{"formula": "Co5Cu2Li2O10", "sg": "No. 164", "xc": "DFT (r2SCAN)", "remark": "the magnetic order is undecided", "maximum local magnetic moment [μB]": 0.31, "magnetization [T]": 0.00, "spin polarization ratio at the Fermi energy (absolute value) [%]": 0.0, "E(lowest non-FM order) − E(FM) [meV per magnetic atom]": -4}
{"formula": "RuK2SbO6", "sg": "No. 195", "xc": "DFT (r2SCAN)", "remark": "the magnetic order is undecided", "maximum local magnetic moment [μB]": 1.56, "magnetization [T]": 0.08, "E(lowest non-FM order) − E(FM) [meV per magnetic atom]": -1}
{"formula": "Ca2Hg2FeO5", "sg": "C2/m", "xc": "r²SCAN+U", "maximum local magnetic moment [μB]": 3.70, "magnetization [T]": 0.00, "E(lowest non-FM order) − E(FM) [meV per magnetic atom]": -102}
{"formula": "CoO", "sg": "No. 194", "observed": "CoO (Fm-3m): ordered moment = 3.8 μB (for Co, bulk)", "xc": "HSE06+D3", "maximum local magnetic moment [μB]": 2.59, "magnetization [T]": 0.00, "E(lowest non-FM order) − E(FM) [meV per magnetic atom]": -91}
{"formula": "Fe2WAl", "sg": "Fm-3m", "xc": "DFT (r2SCAN)", "maximum local magnetic moment [μB]": 1.86, "magnetization [T]": 0.00, "spin polarization ratio at the Fermi energy (absolute value) [%]": 0.0, "E(lowest non-FM order) − E(FM) [meV per magnetic atom]": -180}
{"formula": "Bi2GaCa3Ba3", "sg": "No. 189", "xc": "r²SCAN+rVV10", "maximum local magnetic moment [μB]": 0.07, "magnetization [T]": 0.03, "spin polarization ratio at the Fermi energy (absolute value) [%]": 94, "E(lowest non-FM order) − E(FM) [meV per magnetic atom]": 21}
{"formula": "GdBrCl", "sg": "P3m1", "xc": "r²SCAN+rVV10", "maximum local magnetic moment [μB]": 7.30, "magnetization [T]": 1.12, "E(lowest non-FM order) − E(FM) [meV per magnetic atom]": 0.0}
{"formula": "CoAgCs3O4", "sg": "No. 1", "xc": "DFT (r2SCAN)", "maximum local magnetic moment [μB]": 2.91, "magnetization [T]": 0.00, "E(lowest non-FM order) − E(FM) [meV per magnetic atom]": -1}